## NOs2Zr4 (Fd-3m)
r²SCAN results
interband ε2 (0.5 eV): 61
interband ε2 (0.75 eV): 43
interband ε2 (1 eV): 46
interband ε2 (1.25 eV): 33
interband ε2 (1.5 eV): 37
interband ε2 (2 eV): 26

## Cr3Si-type PtV3, uniaxially strained by -3% along [111]
MS1 results
density of states within about 0.2 eV of the Fermi level: 1.271 states/eV per atom

## NbSe4 (P4/mcc), (210) surface plane
r²SCAN results
work function: 4.64 eV

## C9H9N3O4 (P-1)
r2SCAN+rVV10 results
electrons per atom (filled shells, N 2p): 3.2
band centre from the valence band top (filled shells, N 2p): -3.22 eV

## AsLa8S4Se3 (R-3m)
r2SCAN+rVV10 results
permittivity at 633 nm (ε1): -0.89
permittivity at 633 nm (ε2): 1.9

## C16H17N3O4 (P-1), vacancy on the H sublattice (VH), Wyckoff 2i, at 0.19 0.44 0.7 in direct coordinates
r2SCAN+rVV10 with HSE06 band edges results
zero phonon line (hole capture at charge -1): 1.68 eV

## B2RhTa (Pnma)
r²SCAN results
interband ε2 (3 eV): 15
interband ε2 (5 eV): 11

## BaCrO6Sb (P312)
r2SCAN+U results
gap slope with pressure: 5.4 meV/GPa
theoretical gap slope with log volume: -0.46 eV
theoretical least direct gap slope with log volume: -0.61 eV
log moment slope with log volume: 0.50
hydrostatic bulk modulus: 85.1 GPa

## chalcopyrite zinc silicon diphosphide (I-42d), Li dopant on a Zn site (LiZn), optimal growth conditions for forming the defect
r2SCAN with HSE06 band edges results
formation energy with Fermi level at valence band top (charge 0): 1.37 eV
formation energy with Fermi level at valence band top (charge -1): 1.41 eV

## Ag2Au5V (I4/mmm)
r2SCAN+rVV10 results
volume: 16.9 Å³/atom

## Fe2Pd8Zn (C2/m)
r²SCAN results
elastic constant (C11): 268 GPa
elastic constant (C12): 151 GPa
elastic constant (C13): 114 GPa
elastic constant (C22): 210 GPa
elastic constant (C23): 151 GPa
elastic constant (C33): 252 GPa

## AgZr4 (I4/mmm)
r²SCAN results
nearest neighbours (Zr–Ag): 3.03 Å
nearest neighbours (Zr–Zr): 3.16 Å

## O8Sn3Ti (Immm), Al dopant on a Sn site (AlSn), crystallographic site 2b, atomic coordinates (0, 0.5, 0.5)
r2SCAN with HSE06 band edges results
zero phonon line (electron capture at charge 0): 3.01 eV
relaxation energy (electron capture at charge 0): 1.14 eV
mean phonon energy (electron capture at charge 0): 54 meV
lower bound on the Huang Rhys factor (electron capture at charge 0): 21.2
classical barrier to nonradiative capture (electron capture at charge 0): 0.77 eV
emission peak if radiative (electron capture at charge 0): 1.87 eV

## ordered In0.6Ga0.4P0.4As0.6 (C2)
PBEsol results
formation energy: -0.25 eV/atom

## glassy Zn–Mg–Ga–W–O (29.9 at.% Zn, 9.7 at.% Mg, 3.2 at.% Ga, 3.2 at.% W and 54 at.% O)
r2SCAN+rVV10 results
remark: a learned potential made the glass
electronic dielectric constant: 3.90
static dielectric constant: 12.9

## Ba7Br2O15Ru4 (R-3m)
HSE06 results
theoretical least direct gap: 0.93 eV

## RbGdP4O12 (P21/c)
r²SCAN results
mean spins with what they induce (Gd): 7 μB

## Mg7Bi5 (C2/m)
r2SCAN+rVV10 results
mean Bader basin volume (Mg): 8.6 Å³
mean Bader basin volume (Bi): 55.5 Å³

## AuHf3Mo2 (P4/mmm)
r²SCAN results
unscreened plasma energy of free electrons: 4.74 eV
least unscreened plasma energy over polarisations: 3.57 eV
lowest plasmon: 13.35 eV
plasmonic quality −ε1/ε2 at 633 nm: 0.22
sunlight absorbed by an opaque piece: 39 %
daylight through a 10 nm film: 33 %

## Mo2Na2O11Se2 (C2/c)
r²SCAN results
energy above hull: 0.0 meV/atom
cohesive energy: 4.63 eV/atom
density: 4.14 g/cm³

## (AgxCu1−x)2ZnSnS4 (x = 0.2335) (I-42m), substitutionally disordered alloy
HSE06 results
theoretical band gap: 1.13 eV

## Cl7InK2Sn2 (Imm2)
r2SCAN+rVV10 results
hole mass (along a): 0.23 m_e
hole mass (along c): 0.91 m_e

## Rh2Ti2Y (I4/mmm), (100) surface plane, 6.3 Å thick layer
r²SCAN results
surface energy: 1.78 J/m2

## Br6Cd2NaTl (C2/c)
r2SCAN+rVV10 results
theoretical least direct gap with spin-orbit coupling: 3.12 eV

## AgAl2Se4 (I-4)
r2SCAN+rVV10 results
electrons per atom (filled shells, Ag 4d): 9.7
band centre from the Fermi level (filled shells, Ag 4d): -3.36 eV
electrons per atom (filled shells, Al 3p): 1.7
electrons per atom (filled shells, Se 4p): 4.6
band centre from the Fermi level (filled shells, Se 4p): -2.22 eV

## Mg2HgCdSe4 (I-42m), Cd vacancy
HSE06 results
remark: further charges may be stable
transition level above valence band (+2/0): 0.59 eV
transition level below conduction band (+2/0): 1.40 eV
transition level above valence band (0/-2): 1.07 eV
transition level below conduction band (0/-2): 0.91 eV

## BaSrIrGe (R3m)
r2SCAN+rVV10 results
states at Fermi level with spin-orbit coupling: 0.79 per eV per atom

## CaCr2F12 (P-1)
r2SCAN+U+rVV10 results
theoretical band gap: 0.85 eV

## AmLa3Li2O12Sb2 (P1)
r²SCAN results
net magnetic moment: 0.30 μB/atom

## FeO6PdSr2 (R-3)
r2SCAN+U results
vibrational free energy (50 K): 53 meV/atom
vibrational free energy (100 K): 51 meV/atom
vibrational free energy (200 K): 39 meV/atom
vibrational free energy (298 K): 19 meV/atom
vibrational free energy (600 K): -82 meV/atom
vibrational free energy (1000 K): -273 meV/atom

## FeRh5 (Cmmm)
r²SCAN results
shear modulus: 134 GPa
Young's modulus: 341 GPa
Poisson ratio: 0.28
density: 11.7 g/cm³
hydrostatic bulk modulus: 255 GPa
universal anisotropy index: 0.51

## HfTi2Ru3 (P4/mmm)
revTPSS results
density of states within about 0.2 eV of the Fermi level: 0.240 states/eV per atom